Simulation summary

ZnSc8Hf6N15 (R-3m, rhombohedral) by r2SCAN meta-GGA => crystallographic density D_x 8.06 g/cm3, energy above the convex hull of competing phases 41 meV atom⁻¹, cohesion energy 6.78 eV atom⁻¹, density of states at the Fermi level 0.21 per eV per atom
Sc3AlO (P63/mmc, hexagonal) by r2SCAN meta-GGA => ε_1 at 633 nm 0.94, ε_2 at 633 nm 17